{"compound": "orthorhombic SrNi2In3", "space_group": "Cmcm", "method": "r2SCAN", "energy above the convex hull [meV atom⁻¹]": 77, "atomisation energy per atom [eV atom⁻¹]": 3.36, "N(EF) [per eV per atom]": 0.57, "unrenormalised electronic heat capacity coefficient [mJ/(mol K²)]": 8.10, "crystal density [g/cc]": 7.18}
{"compound": "cubic EuPd3S4", "space_group": "Pm-3n", "method": "r2SCAN", "energy above the convex hull [meV atom⁻¹]": 0.0, "atomisation energy per atom [eV atom⁻¹]": 4.29, "N(EF) [per eV per atom]": 0.65, "unrenormalised electronic heat capacity coefficient [mJ/(mol K²)]": 12.16, "crystal density [g/cc]": 6.59}
{"compound": "Sr2SiTe2Se2", "space_group": "P21/m", "method": "r2SCAN+rVV10", "50 K vibrational entropy [J/(mol K)]": 55.3, "100 K vibrational entropy [J/(mol K)]": 129.5, "200 K vibrational entropy [J/(mol K)]": 228.9, "298 K vibrational entropy [J/(mol K)]": 293.3, "600 K vibrational entropy [J/(mol K)]": 411.6, "1000 K vibrational entropy [J/(mol K)]": 499.8}
{"compound": "KOs2O6", "space_group": "Fd-3m", "measured": "Sommerfeld coefficient = 71.01 mJ/(mol K²) (β-pyrochlore, approximate)", "method": "r2SCAN", "energy above the convex hull [meV atom⁻¹]": 20, "atomisation energy per atom [eV atom⁻¹]": 5.11, "N(EF) [per eV per atom]": 0.25, "unrenormalised electronic heat capacity coefficient [mJ/(mol K²)]": 5.31, "crystal density [g/cc]": 6.67, "formation energy with SOC [eV atom⁻¹]": -1.324}
{"compound": "orthorhombic Ni5CuAu3", "space_group": "Imm2", "method": "PBEsol+DMFT", "electronic specific-heat coefficient γ [mJ/(mol K²)]": 92.97}
{"compound": "TiCoRuZn", "space_group": "P4mm", "method": "r2SCAN", "energy above the convex hull [meV atom⁻¹]": 111, "atomisation energy per atom [eV atom⁻¹]": 4.63, "N(EF) [per eV per atom]": 0.53, "unrenormalised electronic heat capacity coefficient [mJ/(mol K²)]": 4.96, "crystal density [g/cc]": 8.58}
{"compound": "monoclinic Zr8O3N2", "space_group": "C2/m", "method": "r2SCAN", "energy above the convex hull [meV atom⁻¹]": 56, "atomisation energy per atom [eV atom⁻¹]": 6.83, "N(EF) [per eV per atom]": 0.30, "unrenormalised electronic heat capacity coefficient [mJ/(mol K²)]": 9.2, "crystal density [g/cc]": 6.93}
{"compound": "orthorhombic Fe4Co3PtB4", "space_group": "Amm2", "method": "PBEsol+DMFT", "electronic specific-heat coefficient γ [mJ/(mol K²)]": 160.6}
{"compound": "Zr2CoNi9", "space_group": "P4/mmm", "method": "r2SCAN", "energy above the convex hull [meV atom⁻¹]": 71, "atomisation energy per atom [eV atom⁻¹]": 5.07, "N(EF) [per eV per atom]": 0.74, "unrenormalised electronic heat capacity coefficient [mJ/(mol K²)]": 21.0, "crystal density [g/cc]": 8.78}
{"compound": "cubic NbIrPb", "space_group": "F-43m", "method": "PET-OMAD-S (machine-learned potential)", "min. optical phonon freq. at Γ (imag. as negative) [1/cm]": 157.4, "directionally averaged linear coefficient of thermal expansion (CTE) at 300 K [ppm/K]": 4.402, "mean Gruneisen parameter ⟨γ⟩ (300 K)": 1.134, "heat capacity at constant pressure (300 K) [J/(mol K)]": 72.06, "entropy at 298.15 K [J/(mol K)]": 113.52}
{"compound": "tetragonal Ti3Pd5", "space_group": "P4/mmm", "system": "ε_biax = +3% in the (001) plane, all other strains zero", "method": "PBEsol+DMFT", "electronic specific-heat coefficient γ [mJ/(mol K²)]": 13.920}
{"compound": "tetragonal Ni2InSn", "space_group": "P4/mmm", "method": "PBEsol+DMFT", "electronic specific-heat coefficient γ [mJ/(mol K²)]": 2.952}